Q: What does r2SCAN give for the dilute point defect Nb_Ta in AlB2-type tantalum diboride [P6/mmm]?
A: The enthalpy of solution at saturation is -0.14 eV, the volume change ΔV is 0.3 Å³ per solute atom and the binding energy Eb of the most strongly bound adjacent solute–vacancy pair is -0.05 eV.

Q: What does r2SCAN give for a dilute Ga solute in Co2FeSi [Fm-3m] (remark: it replaces Si)?
A: The enthalpy of solution at saturation is -0.07 eV and the volume change ΔV is 1.7 Å³ per solute atom.

Q: What does r2SCAN give for a dilute W solute in Co2Al5 [P63/mmc] (remark: it replaces Co)?
A: The enthalpy of solution at saturation is 1.45 eV and the volume change ΔV is 10.8 Å³ per solute atom.

Q: What does r²SCAN+rVV10 give for Pt at infinite dilution in In₂SbAs [P4̄m2] (remark: it replaces Sb)?
A: The enthalpy of solution at saturation is 2.26 eV and the volume change ΔV is -17.1 Å³ per solute atom.

Task: estimate the r2SCAN result for a dilute W solute in chalcopyrite CuInSe2 [I-42d] (remark: it replaces In).
Answer: enthalpy of solution at saturation 2.89 eV, volume change ΔV -7.2 Å³ per solute atom and magnetic moment m of the solute 0.7 Bohr magnetons

Task: estimate the r2SCAN result for a dilute As solute in ZrTe [P-6m2] (remark: it replaces Te).
Answer: enthalpy of solution at saturation 0.21 eV and volume change ΔV -7.6 Å³ per solute atom

Q: What does r2SCAN give for Ta at infinite dilution in FeB-type titanium monosilicide (remark: it replaces Ti)?
A: The enthalpy of solution at saturation is 0.04 eV and the volume change ΔV is 0.4 Å³ per solute atom.

Task: estimate the r2SCAN result for Al at infinite dilution in HfTiN₂ [P4/mmm] (remark: it replaces Ti).
Answer: enthalpy of solution at saturation 1.09 eV and volume change ΔV -1.0 Å³ per solute atom